r2SCAN predicts that InAl7N5AsP2 in Pm (+2% uniaxial strain along [010]) has a maximum first-shell bond length around phosphorus of 2.408 angstrom.